First-principles data

Q: What does r2SCAN+rVV10 with HSE06 band edges give for cubic CuBr (100) covered by cubic SrTiO3 (100), coincidence cell 2?
A: The valence band offset ΔEv (positive if lower in the substrate) is -1.16 eV and the conduction band offset ΔEc (positive if lower in the substrate) is -0.0127 eV.

Q: What does r2SCAN+rVV10 with HSE06 band edges give for orthorhombic AlGaN2 (110) [wurtzite (10-10)] covered by hexagonal ZnO (10-10), coincidence cell 2?
A: The valence band offset ΔEv (positive if lower in the substrate) is -0.474 eV and the conduction band offset ΔEc (positive if lower in the substrate) is -2.34 eV.

Task: estimate the r2SCAN+rVV10 with HSE06 band edges result for R-3m RbTmO2(0001) on P213 ZrOS(100) (remark: 4f levels left out).
Answer: valence band offset ΔEv (positive if lower in the substrate) 1.61 eV and conduction band offset ΔEc (positive if lower in the substrate) 3.25 eV

Q: What does r2SCAN+rVV10 with HSE06 band edges give for hexagonal ZnO (10-10) covered by rhombohedral NaHF2 (01-12)?
A: The valence band offset ΔEv (positive if lower in the substrate) is -3.89 eV and the conduction band offset ΔEc (positive if lower in the substrate) is 3.00 eV.

Q: What does r2SCAN+rVV10 with HSE06 band edges give for cubic MgAl2O4 (110) covered by orthorhombic PbZrO3 (100), coincidence cell 2?
A: The valence band offset ΔEv (positive if lower in the substrate) is 2.25 eV and the conduction band offset ΔEc (positive if lower in the substrate) is -1.49 eV.

Task: estimate the r2SCAN+rVV10 with HSE06 band edges result for cubic CeO2 (111) covered by α-Mg3Sb2 (0001).
Answer: valence band offset ΔEv (positive if lower in the substrate) 3.06 eV and conduction band offset ΔEc (positive if lower in the substrate) 0.101 eV

Task: estimate the r2SCAN+rVV10 with HSE06 band edges result for zinc-blende AlSb (111)B covered by trigonal Ge2Sb2Te5 (0001).
Answer: valence band offset ΔEv (positive if lower in the substrate) -0.25 eV and conduction band offset ΔEc (positive if lower in the substrate) -1.47 eV

Task: estimate the r2SCAN+rVV10 with HSE06 band edges result for R-3m TlBiS2(0001) on Fm-3m Rb2PtCl6(111).
Answer: valence band offset ΔEv (positive if lower in the substrate) 2.64 eV